Calculated properties

orthorhombic Pb2SnTi3O9 (Cmmm) | MACE-MPA-0 (machine-learned potential) | volume of the unit cell (Z = 2) 374.2 Å³
orthorhombic SbSCl (Pmc21) | r²SCAN+D4 | volume of the unit cell (12 atoms) 309.0 Å³
tetragonal PbZnO2 (P4mm) | rVV10 | volume of the unit cell 66.34 Å³ | number of formula units Z 1
Rb2(NO2)Cl (Cm) | HSE06+D3 | volume of the unit cell (12 atoms) 305.6 Å³
rhombohedral Li5Ru2Al4 (R-3m) | DFT (PBE) | volume of the unit cell (hexagonal axes, Z = 3) 478.8 Å³
monoclinic LiAg24Ca7F48 (Cm) | DFT (r2SCAN) | volume of the unit cell 2504 Å³ | number of atoms in the cell 160
tetragonal NbMo3 (P4/mmm) | PET-OMAD-S (machine-learned potential) | volume of the unit cell (Z = 1) 63.25 Å³
ScInN2 (R-3m) | DFT (PBEsol) | volume of the unit cell (hexagonal axes, 12 atoms) 144.0 Å³
tetragonal LiMnAs (P4/nmm) | DFT (r2SCAN) | volume of the unit cell (Z = 2) 104.4 Å³
C8H16N2O8S2 (P-1) | r²SCAN+rVV10 | volume of the unit cell 316.8 Å³ | number of formula units Z 1
monoclinic TaO2 (C2/m) | r²SCAN+rVV10 | volume of the unit cell (Z = 16) 554.4 Å³
orthorhombic ErCoB4 (Pbam) | DFT (r2SCAN) | volume of the unit cell 223.0 Å³ | number of atoms in the cell 24
hexagonal LuCuSi (P63/mmc) | DFT (r2SCAN) | volume of the unit cell (6 atoms) 104.2 Å³ | volume per atom 17.36 Å³
tetragonal RuCo2GeSi2 (P4mm) | DFT (PBEsol) | volume of the unit cell 69.43 Å³ | number of atoms in the cell 6
orthorhombic Cs2CoBr4 (Pnma) | r²SCAN+rVV10 | volume of the unit cell (Z = 4) 1021 Å³ | volume per atom 36.48 Å³
orthorhombic Zn2Ga3Ge5 (Pmma) | DFT (r2SCAN) | volume of the unit cell 1577 Å³ | number of atoms in the cell 80
rhombohedral NaAg2ScCl6 (R-3) | PET-OMat-S+D3(BJ) (machine-learned potential) | volume of the unit cell (hexagonal axes, Z = 3) 703.6 Å³ | volume per atom 23.45 Å³
rhombohedral BaMgTl2Cl6 (R-3) | DFT-LDA | volume of the unit cell (hexagonal axes) 841.9 Å³ | number of atoms in the cell 30
tetragonal PtPd2 (I4/mmm) | PET-OMat-S (machine-learned potential) | volume of the unit cell 92.11 Å³ | number of formula units Z 2
TaNb5W2 (I4/mmm) | DFT (r2SCAN) | volume of the unit cell 278.6 Å³ | number of formula units Z 2
orthorhombic Ba2Hg5Sn3 (Ibam) | r²SCAN+rVV10 | volume of the unit cell (40 atoms) 1148 Å³ | volume per atom 28.69 Å³
triclinic Ni11Mn2O13 (P-1) | r²SCAN+U | volume of the unit cell 244.4 Å³ | number of atoms in the cell 26 | volume per atom 9.400 Å³
tetragonal CoPt2Sn (P4/mmm) | PET-OMat-S (machine-learned potential) (remark: not the ground state) | volume of the unit cell (Z = 1) 62.23 Å³
rhombohedral ordered Al0.5Ga0.5N (R-3m) | DFT (PBE) | volume of the unit cell (hexagonal axes) 109.1 Å³ | number of atoms in the cell 12 | volume per atom 9.090 Å³